{"compound": "rhombohedral CsGeI3 (cesium germanium triiodide)", "space_group": "No. 160", "method": "r2SCAN+rVV10", "spontaneous polarisation [μC/cm²]": 16.9, "switching barrier upper bound [meV/atom]": 8.3, "polar well depth upper bound [meV/atom]": 8.3, "ideal switching field upper bound [MV/cm]": 3.1, "non-polar reference's energy above the crystal [meV/atom]": 8.3}
{"compound": "Ba4CoTa10O30", "space_group": "Imm2", "method": "r2SCAN+U", "spontaneous polarisation [μC/cm²]": 21.2, "switching barrier upper bound [meV/atom]": 6.5}
{"compound": "orthorhombic Li3SbS3 (lithium thioantimonite)", "space_group": "No. 33", "method": "r2SCAN", "spontaneous polarisation [μC/cm²]": 7.7, "switching barrier upper bound [meV/atom]": 19.6, "polar well depth upper bound [meV/atom]": 19.6, "ideal switching field upper bound [MV/cm]": 41.3, "non-polar reference's energy above the crystal [meV/atom]": 19.6}